Simulation summary

Formula; Symmetry; Method; Result
CdUF6; P21/m; DFT (r2SCAN); "volume of the unit cell 204.2 Å³; number of atoms in the cell 16"
monoclinic Sr₂Cu₂HfSe₅; C2/m, monoclinic; DFT (r2SCAN); "volume of the unit cell 468.1 Å³; number of formula units Z 2"